Formula & Symmetry & Case & Method & Remark & Formation energy E_f [eV] \\
\hline
CuGa₄AlTe₈ & P-42m & neutral native tellurium interstitial, 28-atom cell, from the pure elements & DFT-r2SCAN & - & 2.54 \\
W₂CrS₄Se₂ & P3m1 & neutral native chromium interstitial, 36-atom cell, from the pure elements & DFT (LDA) & doubtful: it includes the strain energy of another functional's geometry & 2.84 \\
Y3IrRhPtZn3 & P3 & neutral Rh interstitial, 27-atom cell, from the pure elements & DFT-PBEsol & - & 1.40 \\
Ti₄AlSiN₂ & P-6m2 & neutral vacant aluminum site, 32-atom cell, from the pure elements & SevenNet-l3i5 (machine-learned potential) & - & 2.57 \\